Computed values

Cu₂Ag (C2/m) | vdW-DF2 (remark: doubtful: it includes the strain energy of another functional's geometry) | ΔE (vs. P63/mmc phase) -92.33 meV atom⁻¹
TiO₂ (I4₁/amd) | LDA | ΔE (vs. P63/mmc phase) 0.32 meV atom⁻¹